[DFT (PBE)] tetragonal GaPO4 (space group I-4, tetragonal): unit cell volume (12 atoms) = 178.1 Å³, volume per atom = 14.84 Å³